DFT results

According to r2SCAN, Bi2CuTaO6 [P21/c] has a formation energy per atom of -1.76 eV per atom. At the HSE06 level, Ba2MoO5 [I4mm] shows a formation energy per atom of -2.59 eV per atom.